Computed values

Rb<sub>2</sub>TcCl<sub>2</sub>Br<sub>4</sub> (I4/mmm) by GGA-PBEsol → cell volume 517.9 Å³, number of atoms in the cell 18
Tl<sub>2</sub>GeCl<sub>5</sub>Br (I4mm) by HSE06 → cell volume (Z = 2) 516.1 Å³
tungsten ruthenium nitride WRu<sub>3</sub>N<sub>4</sub> (Cmm2) by GGA-PBEsol → cell volume (Z = 2) 180.5 Å³
KBS<sub>2</sub> (R-3c) by GGA-PBEsol → cell volume (hexagonal axes) 1753 Å³, number of atoms in the cell 72, volume per atom 24.34 Å³
Sn<sub>6</sub>PTe<sub>3</sub>S<sub>2</sub> (C2/m) by r2SCAN+rVV10 → cell volume (Z = 2) 647.5 Å³
Ca<sub>4</sub>H<sub>6</sub>BrCl (C2/m) by HSE06 → cell volume (Z = 2) 352.1 Å³
CaAuZn<sub>4</sub> intermetallic (Cmcm) by r²SCAN → cell volume 440.2 Å³, number of formula units Z 4, volume per atom 18.34 Å³
TiVSiGe (Cmm2) by GGA-PBEsol → cell volume (8 atoms) 112.6 Å³
La3YTe4O4 (C2) by r²SCAN → cell volume 552.3 Å³, number of atoms in the cell 24
La<sub>3</sub>Cu<sub>4</sub> intermetallic (Cmcm) by r²SCAN → cell volume 614.6 Å³, number of formula units Z 4, volume per atom 21.95 Å³
TaWRh<sub>6</sub> intermetallic (P4/mmm) by r²SCAN → cell volume 114.0 Å³, number of formula units Z 1
Ba<sub>2</sub>Sr<sub>2</sub>Pd<sub>2</sub>Au intermetallic (R3m) by GGA-PBEsol → cell volume (hexagonal axes, 21 atoms) 651.8 Å³